Formula & Symmetry & Functional & Result \\
\hline
InAgSeS & I2_12_12_1 & r²SCAN+rVV10 & isochoric heat capacity (50 K) 42.0 J/(mol K); isochoric heat capacity (100 K) 68.0 J/(mol K); isochoric heat capacity (200 K) 88.4 J/(mol K); isochoric heat capacity (298 K) 94.0 J/(mol K); isochoric heat capacity (600 K) 98.4 J/(mol K); isochoric heat capacity (1000 K) 99.2 J/(mol K) \\
Ba2NiUS5 & Cmc21 & r²SCAN+rVV10 & energy above hull 20 meV/atom; cohesive energy 5.24 eV/atom; states at Fermi level 0.26 per eV per atom; unenhanced Sommerfeld coefficient 5.49 mJ/(mol K²); density 5.30 g/cm³; formation energy with spin-orbit coupling -1.824 eV/atom \\
FeBAs2O6 & C2/c & r²SCAN+U+rVV10 & vibrational entropy (50 K) 18 J/(mol K); vibrational entropy (100 K) 51 J/(mol K); vibrational entropy (200 K) 120 J/(mol K); vibrational entropy (298 K) 181 J/(mol K); vibrational entropy (600 K) 320 J/(mol K); vibrational entropy (1000 K) 439 J/(mol K) \\
Fe3CrAs4 & Pm & DFT (r2SCAN) & energy above hull 49 meV/atom; cohesive energy 3.75 eV/atom; states at Fermi level 0.52 per eV per atom; unenhanced Sommerfeld coefficient 9.76 mJ/(mol K²); density 7.25 g/cm³ \\
Mn5Ge3 & P6_3/mcm & DFT (r2SCAN) & volume at 300 K 14.27 Å³/atom; density at 300 K 7.17 g/cm³; static bulk modulus 100 GPa; bulk modulus at 0 K 95 GPa; bulk modulus at 300 K 87 GPa; heat capacity at constant pressure at 300 K 194.4 J/(mol K) \\
Sc3IrAl3Si2 & P-62m & DFT (r2SCAN) & energy above hull 0.0 meV/atom; cohesive energy 5.30 eV/atom; states at Fermi level 0.28 per eV per atom; unenhanced Sommerfeld coefficient 5.85 mJ/(mol K²); density 5.02 g/cm³; formation energy with spin-orbit coupling -0.926 eV/atom \\
Ni6PdCo & P-6m2 & PBEsol+DMFT & electronic heat capacity coefficient γ 198.48 mJ/(mol K²) \\
HgAg4Ge2S7 & Cc & DFT (r2SCAN) & isochoric heat capacity (50 K) 133 J/(mol K); isochoric heat capacity (100 K) 216 J/(mol K); isochoric heat capacity (200 K) 295 J/(mol K); isochoric heat capacity (298 K) 322 J/(mol K); isochoric heat capacity (600 K) 342 J/(mol K); isochoric heat capacity (1000 K) 347 J/(mol K) \\